Computed values

* SrNi₂P₂ (space group I4/mmm): DFT (r2SCAN) density 5.27 g/cm³, energy above competing phases -1 meV/atom, cohesive energy 4.45 eV/atom, states at Fermi level 0.59 per eV per atom
* BaSnSb₂ (space group I-42d): DFT (PBE) density 5.33 g/cm³, energy above competing phases 126 meV/atom, cohesive energy 3.05 eV/atom, states at Fermi level 0.11 per eV per atom
* Ge₂TeBr₂ (space group R-3m): vdW-DF-cx density 5.11 g/cm³
* SrTi2SnO6 (space group R3m): DFT (r2SCAN) density 5.37 g/cm³, energy above competing phases 67 meV/atom, cohesive energy 6.09 eV/atom
* ScF₃ (space group P6/mmm): DFT (r2SCAN) density 2.37 g/cm³, energy above competing phases 9 meV/atom, cohesive energy 5.91 eV/atom; vs experimental value: ScF3 (Pm-3m): density = 2.5 g/cm³, cohesive energy = 5.86 eV per atom (heats of formation)
* TaNi₂ (space group Fd-3m), no spin: DFT (r2SCAN) density 13.09 g/cm³, cohesive energy 5.97 eV/atom, states at Fermi level 1.516 per eV per atom
* La2Co (space group I4/mcm): DFT (r2SCAN) density 6.66 g/cm³, cohesive energy 4.14 eV/atom, states at Fermi level 0.70 per eV per atom
* alpha-TiNI (space group Pmmn): r2SCAN+rVV10 density 5.02 g/cm³, cohesive energy 5.11 eV/atom
* HfTa₂IrGe (space group P4/nmm): DFT (PBE) density 14.99 g/cm³, energy above competing phases 77 meV/atom, cohesive energy 7.27 eV/atom, states at Fermi level 0.65 per eV per atom
* AgHCl₃ (space group Pnma): DFT (PBEsol) density 3.39 g/cm³, states at Fermi level 0.42 per eV per atom
* Na₃SbS₄ (space group I-43m): DFT (r2SCAN) density 2.87 g/cm³, energy above competing phases 5 meV/atom, cohesive energy 3.13 eV/atom
* Gd₂SiO₄Te (space group Pbcm): DFT (r2SCAN) density 7.29 g/cm³, energy above competing phases 0 meV/atom, cohesive energy 6.42 eV/atom
* NaSiBO4 (space group P-3): r2SCAN+U density 2.96 g/cm³, energy above competing phases 29 meV/atom
* Ba₂TbNbO₆ (space group I4/m): DFT (r2SCAN) density 6.80 g/cm³, energy above competing phases -64 meV/atom
* Bi₄GeS₇ (space group P-3m1): r2SCAN+D4 density 6.19 g/cm³, energy above competing phases 55 meV/atom
* LiCuPtO₂ (space group Cmcm): DFT (r2SCAN) density 9.71 g/cm³, energy above competing phases 65 meV/atom, cohesive energy 4.39 eV/atom, states at Fermi level 0.33 per eV per atom
* KAgBeF₅ (space group C2/c): DFT (r2SCAN) density 3.64 g/cm³, energy above competing phases 27 meV/atom, cohesive energy 4.07 eV/atom
* demicheleite-(Cl) (BiSCl): rev-vdW-DF2 density 5.92 g/cm³, energy above competing phases -35 meV/atom; vs experimental value: density = 6.04 g/cm³ (298 K, X-ray)
* LiAgO₂ (space group C2/m): r2SCAN+rVV10 density 5.75 g/cm³, energy above competing phases 27 meV/atom, cohesive energy 3.51 eV/atom
* In₅Sn₃ (space group Cmcm): DFT (r2SCAN) density 6.42 g/cm³, cohesive energy 2.66 eV/atom, states at Fermi level 0.37 per eV per atom
* GdThSbO₂ (space group Cmce): DFT (r2SCAN) density 8.96 g/cm³, energy above competing phases 40 meV/atom, cohesive energy 6.65 eV/atom
* Na₂BiCuCl₆ (space group R3): DFT (r2SCAN) density 3.37 g/cm³, energy above competing phases 17 meV/atom, cohesive energy 3.02 eV/atom
* ZnFeO₃ (space group R3): r2SCAN+U density 5.71 g/cm³, energy above competing phases 129 meV/atom